Simulation summary

According to r2SCAN+U, F6 K2 Pu1 Rb1 in P2_1/c, #14 has a magnetic moment of 5.0 μB/formula unit. At the r2SCAN+rVV10 level, RbTaO3 in Pm-3m shows a total magnetic moment of 0.00 μB per formula unit. At the HSE06 level, Au1 F3 Pb1 in I4/mmm, #139 shows a magnetic moment of 0.00 μB/formula unit. At the LDA level, Mn1 Sb1 Ti1 in P6_3/mmc, #194 (remark: doubtful; another spin order may be lower) shows a net moment m per formula unit of 2.22 μB. At the PBEsol level, Sn2 V1 in Fddd, #70 shows a total spin moment of 0.00 μB/formula unit. According to SCAN+rVV10, Cr2NiAu in P4/mmm (remark: another spin order may be lower) has a magnetic moment per formula unit of 0.64 μB. According to r2SCAN+U, MgV5O6 in R-3m has a magnetic moment of 0.00 μB/formula unit. At the LDA level, Cu1 O4 V2 in Fd-3m, #227 (remark: not the ground state) shows a total magnetic moment per formula unit of 2.71 μB. According to r2SCAN, In4 Pd5 Ti1 in Cmmm, #65 (remark: the magnetic order is undecided) has a total magnetic moment of 0.00 μB per formula unit. According to r2SCAN, NdTeSe2O in P4/nmm (remark: another spin order may be lower) has a magnetic moment of 3.06 μB/formula unit. According to r2SCAN, orthorhombic perovskite LaGaO3 has a magnetic moment per formula unit of 0.00 μB. According to r2SCAN, pyrochlore In2Si2O7 has a magnetic moment per formula unit of 0.00 μB. At the r2SCAN+SOC level, Ni3In in Pm-3m shows a magnetic moment per formula unit of 0.91 μB. According to r2SCAN, N1 Sc2 Zn1 in P4/nmm, #129 has a net magnetic moment of 1.1 μB/formula unit. According to HSE06, Lu1 Nb1 O6 Ti1 in R3, #146 has a total spin moment of 0.00 μB/formula unit. According to r2SCAN+SOC, Pd2 Pu1 Si2 in I4/mmm, #139 has a magnetic moment of 0.00 μB per formula unit.